Simulation summary

Task: estimate the r2SCAN+rVV10 result for a statistically disordered mixed crystal of La₀.₅Y₀.₅AgSb₂ (P4/nmm).
Answer: mixing enthalpy 5.4 meV per atom, regular solution parameter Ω 0.086 eV per shared site, crystallographic density Dx 7.63 g/cm³ and unit-cell volume increase over the Vegard value 0.1 %

Q: What does DFT-r2SCAN give for a statistically disordered mixed crystal of Ta₅Si₀.₇₅Ge₂.₂₅ (I4/mcm)?
A: The mixing enthalpy is 2.2 meV per atom, the regular solution parameter Ω is 0.032 eV per shared site, the crystallographic density Dx is 13.85 g/cm³ and the unit-cell volume increase over the Vegard value is 0.0 %.

Task: estimate the DFT-r2SCAN result for a statistically disordered mixed crystal of Sn₀.₅Ti₀.₅O₂ (P4₂/mnm).
Answer: mixing enthalpy 25.2 meV per atom, regular solution parameter Ω 0.303 eV per shared site, crystallographic density Dx 5.65 g/cm³ and unit-cell volume increase over the Vegard value 0.5 %

Q: What does DFT-r2SCAN give for a statistically disordered mixed crystal of CuAl₀.₅Sc₀.₅O₂ (R3̄m)?
A: The mixing enthalpy is 43.6 meV per atom, the regular solution parameter Ω is 0.697 eV per shared site, the crystallographic density Dx is 4.84 g/cm³ and the unit-cell volume increase over the Vegard value is 0.1 %.